First-principles data

Formula, Space group, Functional, ∂Pa/∂T at constant strain at room temperature [MPa/K], ∂Pb/∂T at constant strain at room temperature [MPa/K], Thermal pressure slope ∂Pth/∂T along c at room temperature [MPa/K]
trigonal Al3Ca3SbSi2O14, #150, r²SCAN, 2.5, 2.5, 2.7